First-principles data

Formula, Space group, System, Functional, Remark, Result
U2Co3Al, P63/mmc, -, DFT (r2SCAN), -, average Bader volume per U atom 18.7 Å3; average Bader volume per Co atom 14.5 Å3; average Bader volume per Al atom 6.6 Å3
Mo2WS2Se4, #8, "(001) biaxial strain, ε = -3.6%", rev-vdW-DF2, -, mean atomic volume 19 Å³ per atom
NiCl2·4H2O, #14, -, hybrid DFT (HSE06), -, calculated E_g 5.6 eV
Mo3SSe3Te2, P3m1, -, PBEsol+DMFT, -, maximum long-time d-shell magnetic moment in the paramagnetic phase 0.134 μB; highest instantaneous on-site magnetic moment of the d electrons 1.811 μB; quasiparticle mass renormalisation 1.127
C16H4AgCl4N8, I41/a, -, r2SCAN+rVV10, -, average Bader volume per Ag atom 19.0 Å3; average Bader volume per C atom 8.0 Å3; average Bader volume per N atom 17.3 Å3; average Bader volume per H atom 5.1 Å3; average Bader volume per Cl atom 29.9 Å3
delafossite PdCoO2, #166, -, r2SCAN+U, -, Δa/a (%) per 1% ΔV/V 0.41; percent expansion of the c axis for 1% volume expansion 0.18
intermetallic HfTaCu, #129, -, hybrid DFT (HSE06), doubtful: it includes the strain energy of another functional's geometry, formation energy per atom 0.1 eV atom⁻¹
Ag2Au3Ga, C2/c, -, DFT (r2SCAN), -, elastic constant C11 138 GPa; elastic constant C12 103 GPa; elastic constant C13 110 GPa; elastic constant C22 166 GPa; elastic constant C23 107 GPa; elastic constant C33 141 GPa
BeScPS, #156, -, r2SCAN+rVV10, -, net magnetization 0.0 μ_B/atom
Y8Si5As, #82, -, DFT (r2SCAN), -, mean atomic volume 24 Å³ per atom
SnIn4Se7, P-3m1, -, r2SCAN+rVV10, -, G_Hill 18.27 GPa; Hill-averaged Young's modulus 47.42 GPa; elastic stiffness c11 92.78 GPa; elastic stiffness c12 40.84 GPa; elastic stiffness c13 20.93 GPa; elastic stiffness c33 40.52 GPa
Sr2MgAlIn2, Cm, +1.5% uniaxial strain along [010], DFT-PBEsol, without LO-TO splitting, highest phonon wavenumber at q = 0 (without LO–TO splitting) 232 cm^-1